Simulation summary

Task: estimate the DFT-r2SCAN result for Sc2NiAg in Fm-3m.
Answer: cell volume per atom 18 Å^3/atom